Computed values

Q: What does r2SCAN+rVV10 give for orthorhombic YSi(010) on top of trigonal CuScS₂(11-20)?
A: The shortest interatomic distance across the interface is 2.29 Å and the dipole-induced potential shift at the interface is -1.49 eV.